Formula & Symmetry & Case & Functional & Remark & Formation energy [eV per atom] & observed \\
\hline
(C$_2$H$_4$O)(Br$_2$) & Cmcm, No. 63 & - & r²SCAN+D4 & - & -0.15 & - \\
LiBeH$_3$ & P2$_1$, No. 4 & - & r2SCAN meta-GGA & - & -0.25 & - \\
potassium sulfide (K$_2$S) & P6$_3$/mmc, No. 194 & - & r2SCAN meta-GGA & - & -1.20 & K2S (Fm-3m): formation enthalpy = -380.7 kJ/mol, or -1.315 eV/atom (298 K) \\
Si$_2$P$_4$O$_3$F$_2$ & C2, No. 5 & - & r2SCAN meta-GGA & - & -1.98 & - \\
polonium dioxide (PoO$_2$) & Fm$\bar{3}$m, No. 225 & - & r²SCANh & - & -0.96 & formation enthalpy = -60 kcal/mol (298 K) \\
RbLiMn$_2$P$_2$ & P$\bar{3}$m1, No. 164 & - & r²SCAN+rVV10 & - & -0.64 & - \\
V$_5$O$_4$F$_2$ & P$\bar{3}$m1, No. 164 & - & r²SCAN+U+rVV10 & - & -2.34 & - \\
CrGe & Pnma & no spin & r2SCAN meta-GGA & - & 0.27 & - \\
ordered Zr$_{0.5}$Ti$_{0.5}$C & Pmmn, No. 59 & - & PW91 & doubtful: it includes the strain energy of another functional's geometry & -0.87 & - \\
Hf$_3$Zr$_2$Ge$_3$ & P6$_3$/mcm, No. 193 & - & r2SCAN meta-GGA & - & -0.78 & - \\
CsKO & P2$_1$/c, No. 14 & - & r2SCAN meta-GGA & - & -1.09 & - \\
SrGa2 & P6/mmm & - & RPBE & - & -0.48 & - \\
Y(OH)S·H$_2$O & Pmm2, No. 25 & - & r²SCAN+rVV10 & - & -1.72 & - \\
B1 niobium carbide & - & - & r2SCAN meta-GGA & - & -0.70 & formation enthalpy = -138.1 kJ/mol, or -0.7157 eV/atom (cubic, 298 K) \\
BaMgMnN$_2$ & P4/nmm, No. 129 & - & r2SCAN meta-GGA & - & -0.71 & - \\
NpRhIrGaSi & P4/nmm & - & r2SCAN meta-GGA & - & -0.93 & - \\
TiCu$_2$Ga & Fm$\bar{3}$m, No. 225 & - & DFT-LDA & - & -0.29 & - \\
Rb$_3$NiO$_2$(O$_2$)$_2$ & C2/c, No. 15 & - & r²SCAN+U & - & -1.07 & - \\
Li$_6$NCl$_3$ & I4/m, No. 87 & - & PET-OMat-S (machine-learned potential) & - & -1.32 & - \\
TaSiC2 & P3m1 & - & DFT (PBE) & doubtful: it includes the strain energy of another functional's geometry & -0.02 & - \\
Nb3Mo2N5 & C2/m & - & DFT (PBE) & - & -0.63 & - \\
HfTaC$_2$ & P4/mmm, No. 123 & - & MACE-MPA-0 (machine-learned potential) & - & -0.87 & - \\
CsRb$_2$I$_6$Br & Cm, No. 8 & - & r²SCAN+rVV10 & - & -1.07 & - \\
indium(I) bromide (InBr) & P4mm, No. 99 & - & r2SCAN meta-GGA & - & -0.71 & InBr (Cmcm): formation enthalpy = -175.3 kJ/mol, or -0.9084 eV/atom (298.15 K) \\
Mg$_6$SiGe$_2$ & Immm, No. 71 & - & SevenNet-0+D3(BJ) (machine-learned potential) & - & -0.23 & - \\
NSF & P1 & - & r²SCAN+rVV10 & - & -0.50 & - \\
LaFe$_2$Ge$_2$ & I4/mmm, No. 139 & - & DFT (PBE) & - & -0.45 & - \\
Zn$_2$AlSiP$_4$ & I$\bar{4}$2m, No. 121 & - & r2SCAN meta-GGA & - & -0.38 & - \\
rock salt europium sulfide & - & - & r²SCAN+D3 & - & -2.50 & formation enthalpy = -443.5 kJ/mol (rock-salt, 298 K) \\
RbTaO$_2$F$_2$ & P4/mmm, No. 123 & - & r²SCAN+rVV10 & - & -3.24 & - \\
LaPt$_4$Cd & F$\bar{4}$3m, No. 216 & - & r2SCAN meta-GGA & - & -0.90 & - \\
Zr3NbN4 & Cmmm & - & PET-OMat-S (machine-learned potential) & - & -1.60 & - \\